First-principles data

DFT (r2SCAN) predicts that MnRuRhGe [F-43m] has an E_form of -0.46 eV/atom.

DFT (r2SCAN) predicts that tetragonal La-Ni-Ag-Sn compound La2Ni3AgSn4 [P-4m2] has a real permittivity ε′ at 633 nm of 1.4 and an optical dielectric constant (imaginary part, 633 nm) of 16.

DFT (r2SCAN) predicts that rhombohedral Sr-Rh-In-Sn compound SrRhInSn [R3m] has a L* of 76, a CIELAB red-green coordinate a* of -6, a CIE b* of 12 and a metric chroma C*ab of 13.

SCAN+rVV10 predicts that orthorhombic CuGe3As4 [Pmn2_1] has a DOS within ~0.4 eV of EF of 0.346 states/eV per atom.

DFT (r2SCAN) predicts that tetragonal Ti2MnFePt2Ga2 [P-4m2] has an absorption cross section per particle volume (C_abs/V) for a small sphere immersed in water, 400 to 700 nm of 12 μm²/μm³ and an absorption cross section per particle volume (C_abs/V) for a small sphere immersed in water, 700 to 1350 nm of 4.6 μm²/μm³.

r2SCAN with HSE06 band edges gives O vacancy in Ba3Hf2O7 [I4/mmm] (site 2b at 0 0 0.5) (remark: further charges may be stable) an E_ZPL (hole capture, initial charge +1) of 3.31 eV, a ⟨ħω⟩ (h⁺ capture, initial q = +1) of 53 meV and a peak emission energy Eem for hole capture at charge +1 (if radiative) of 2.45 eV.

DFT (r2SCAN) gives hexagonal Zn-Ga compound ZnGa15 [P-6m2] an atomic volume of 18.5 Å^3/atom.

DD-RSH-CAM predicts that SrLa2ZrO6 [R3] has a theoretical lowest direct band-gap energy E_dir of 7.335 eV.

DFT (r2SCAN) gives amorphous Fe60Co29Nb11 (remark: a learned potential made the glass; some cells are partly ordered) a vibrational specific heat (harmonic, T = 500 K) of 0.399 J/(g K) and a vibrational specific heat (harmonic, T = 600 K) of 0.402 J/(g K).

DFT-PBEsol predicts that orthorhombic Ti-Nb-Ni-Al compound TiNbNi2Al4 [Pmm2] has a Debye temperature ΘD from the average sound velocity of 419.4 K.

r2SCAN+U+rVV10 shifted to the HSE06 gap gives trigonal potassium nickel ruthenium bromide KNiRuBr6 [P312] a static index of refraction (electronic only) of 2.01, an electronic contribution to the dielectric constant of 4.05, a n(589 nm) of 2.16, a double refraction at long wavelengths of 0.132, an optical anisotropy Δn (589 nm) of 0.280 and a photon energy at which the direct absorption coefficient reaches 1 μm⁻¹ of 2.03 eV.

r2SCAN+rVV10 predicts that beta-HfNBr (temperature: 600 K) has a median group velocity of heat-carrying phonons along the direction of lowest thermal conductivity of 1.4 km s⁻¹ and a median lifetime of the phonons responsible for heat conduction along the hardest heat-flow direction of 48 ps.

DFT (r2SCAN) gives tetragonal hafnium tantalum nitride Hf4TaN5 [I4/m] a density of 14.07 g/cm³, an E_hull (compound itself excluded from the hull) of 97 meV/atom, an atomization energy per atom of 7.44 eV/atom and a total DOS at the Fermi energy of 0.22 per eV per atom.

DFT-PBEsol predicts that orthorhombic tungsten boride W4B3 [Imm2] has an E_form of -0.35 eV/atom.

DFT (r2SCAN) predicts that PbSrCrSnO6 [F-43m] (on the lattice of BaSrCrSnO6) has a net spin moment of 0.20 μ_B/atom.

r2SCAN+rVV10 gives orthorhombic magnesium mercury sulfide MgHg2S3 [Cmc2_1] a shear modulus μ of 15.4 GPa, an E of 42.5 GPa, a Poisson's ratio (μ) of 0.38, a density of 5.90 g/cm³, a B of 60.8 GPa and an AU of 0.26.